Computed values

Calculations on Cu8Ga3 (space group C2/m) with DFT (r2SCAN) yield an energy above the ground-state hull of 14 meV per atom, a cohesive energy per atom of 3.70 eV/atom, a density of states at the Fermi energy of 0.27 per eV per atom, a bare electronic specific heat coefficient γ of 6.9 mJ/(mol K²) and a ρ of 8.86 g cm⁻³.
With DFT (r2SCAN), we obtain for La2Cu3In (space group Fmmm) an energy above the ground-state hull of 87 meV per atom, a cohesive energy per atom of 3.90 eV/atom, a density of states at the Fermi energy of 0.91 per eV per atom, a bare electronic specific heat coefficient γ of 12.84 mJ/(mol K²) and a ρ of 6.95 g cm⁻³.
Calculations on VW2B2 (space group P4/mbm) with DFT (r2SCAN) yield an energy above the ground-state hull of 0.0 meV per atom, a cohesive energy per atom of 7.16 eV/atom, a density of states at the Fermi energy of 0.41 per eV per atom, a bare electronic specific heat coefficient γ of 4.85 mJ/(mol K²), a ρ of 13.52 g cm⁻³ and a spin-orbit-corrected formation energy per atom of -0.541 eV/atom.
With DFT (r2SCAN), we obtain for Pd2TiSn (space group P4/mmm) an energy above the ground-state hull of 104 meV per atom, a cohesive energy per atom of 4.56 eV/atom, a density of states at the Fermi energy of 0.31 per eV per atom, a bare electronic specific heat coefficient γ of 2.96 mJ/(mol K²), a ρ of 9.27 g cm⁻³ and a spin-orbit-corrected formation energy per atom of -0.523 eV/atom.